Simulation summary

We ran BEEF-vdW on VPt₄ (100) [I4/m] (film 9.2 angstroms in thickness) and found that its electronic density of states near the Fermi level (within about 0.2 eV) is 0.905 states/eV per atom. We ran OFR2 on ordered Hf₀.₅Zr₀.₅SnAs [P4mm] and found that its electronic density of states near the Fermi level (within about 0.2 eV) is 0.419 states/eV per atom. We ran rMS-RPBEl on Ti₄SiCN₂ [Pmm2] (at the lattice parameters of Mo₄SiCN₂) and found that its electronic density of states near the Fermi level (within about 0.2 eV) is 0.531 states/eV per atom. When ordered Sr₀.₂₅Ba₀.₇₅Au [P3m1] (at the lattice parameters of SrCa₃Au₄) is calculated with MS-PBEl, the electronic density of states near the Fermi level (within about 0.2 eV) is 0.659 states/eV per atom. We ran DFT-PBEsol on MgYGaGe₂ [P3m1] and found that its electronic density of states near the Fermi level (within about 0.2 eV) is 0.171 states/eV per atom, its isotropic shear modulus μ (Hill approximation) is 41.82 GPa, its E_VRH is 104.1 GPa, its single-crystal elastic constant C11 is 125.0 GPa, its single-crystal elastic constant C12 is 40.85 GPa and its single-crystal elastic constant C13 is 42.32 GPa. We ran DFT-PBEsol on NiZnAl [P4₂/mmc] and found that its electronic density of states near the Fermi level (within about 0.2 eV) is 0.371 states/eV per atom, its isotropic shear modulus μ (Hill approximation) is 62.42 GPa, its E_VRH is 159.7 GPa, its single-crystal elastic constant C11 is 235.6 GPa, its single-crystal elastic constant C12 is 30.16 GPa and its single-crystal elastic constant C13 is 72.62 GPa. We ran WC on HfFe₂ [Fd3̄m] (parallel spin configuration) and found that its electronic density of states near the Fermi level (within about 0.2 eV) is 0.737 states/eV per atom, its degree of spin polarisation around EF is -0.64 % and its maximum local spin moment is 1.796 μ_B. When Ti₂Ni₃Cu₃ [R32] is calculated with SCAN+rVV10, the electronic density of states near the Fermi level (within about 0.2 eV) is 0.479 states/eV per atom. We ran DFT-HSE06 on SrRuZn [P6̄m2] and found that its electronic density of states near the Fermi level (within about 0.2 eV) is 0.544 states/eV per atom, its average vF is 5.096 10⁵ m/s, its isotropic shear modulus μ (Hill approximation) is 26.73 GPa, its E_VRH is 69.67 GPa, its single-crystal elastic constant C11 is 119.1 GPa and its single-crystal elastic constant C12 is 68.20 GPa. We ran DFT-PBEsol on NiPd₂CuSn₄ [C2/m] (uniaxial strain ∥ [001]: +2.4%) and found that its electronic density of states near the Fermi level (within about 0.2 eV) is 0.468 states/eV per atom, its strain-induced change in total energy is 2.103 meV atom⁻¹ and its tension-positive uniaxial stress is 1.449 GPa. We ran r²SCAN+D3(BJ)+SOC on Ir₂CuAl₄ (101̄1) [R3̄m] (film 10.8 angstroms in thickness) and found that its electronic density of states near the Fermi level (within about 0.2 eV) is 0.354 states/eV per atom. We ran r²SCAN+rVV10 on MgScPtRh [F4̄3m] (remark: doubtful) and found that its electronic density of states near the Fermi level (within about 0.2 eV) is 0.406 states/eV per atom. When an isolated sheet of NiNb₂S₄Se₂ [C2/m] (2 monolayers) is calculated with r²SCAN+D3(BJ), the electronic density of states near the Fermi level (within about 0.2 eV) is 0.178 states/eV per atom. When Ta2MnFeIr2Al2 [P-4m2] is calculated with DFT-r2SCAN, the electronic density of states near the Fermi level (within about 0.2 eV) is 0.151 states/eV per atom, the degree of spin polarisation around EF is 92.34 %, the isotropic shear modulus μ (Hill approximation) is 119.3 GPa, the E_VRH is 307.7 GPa, the single-crystal elastic constant C11 is 412.7 GPa and the single-crystal elastic constant C12 is 138.7 GPa. We ran DFT-r2SCAN on BaCaSnSb₂ [Cmc2₁] (at the lattice parameters of BaCaZnSb₂) and found that its electronic density of states near the Fermi level (within about 0.2 eV) is 0.202 states/eV per atom. When Ti5Rh [P4/mmm] is calculated with DFT (LDA), the electronic density of states near the Fermi level (within about 0.2 eV) is 1.318 states/eV per atom. We ran DFT-r2SCAN on W₃Pt [Pm3̄n] (+2% equibiaxial strain in (001)) and found that its electronic density of states near the Fermi level (within about 0.2 eV) is 0.902 states/eV per atom, its strain-induced change in total energy is 25.15 meV atom⁻¹ and its average in-plane stress (tensile positive) is 12.40 GPa. Experimentally, MnGaGe (P4/nmm) has an ordered moment of 1.66 μB (Cu2Sb type, for Mn, M(I) site). We ran rSCAN on MnGaGe [P4/nmm] and found that its electronic density of states near the Fermi level (within about 0.2 eV) is 0.414 states/eV per atom, its degree of spin polarisation around EF is 34.83 % and its maximum local spin moment is 2.658 μ_B. We ran DFT-HSE06 on YbAl₂Ge₂ (0001) [P3̄m1] (film 20.2 angstroms in thickness) (remark: doubtful) and found that its electronic density of states near the Fermi level (within about 0.2 eV) is 0.074 states/eV per atom. We ran DFT-HSE06 on Pt₂AuCu₃ [P4/mmm] and found that its electronic density of states near the Fermi level (within about 0.2 eV) is 0.207 states/eV per atom. We ran OFR2 on NiPt3Te4 [Fmmm] (+3% biaxial strain in the (001) plane, other dimensions held) and found that its electronic density of states near the Fermi level (within about 0.2 eV) is 0.213 states/eV per atom. When Ba₂SrCaCu [P4/mmm] (at the lattice parameters of Ba₂SrCaAg) is calculated with optB86b-vdW, the electronic density of states near the Fermi level (within about 0.2 eV) is 0.986 states/eV per atom. We ran HISS+SOC on LaYSbBi [R3m] (uniaxial strain ∥ [112̄0]: -2%) and found that its electronic density of states near the Fermi level (within about 0.2 eV) is 0.107 states/eV per atom. When MgTi₃Ru₄ [R3̄m] (at the lattice parameters of MgTi₃Fe₄) is calculated with rMS-RPBEl, the electronic density of states near the Fermi level (within about 0.2 eV) is 0.677 states/eV per atom.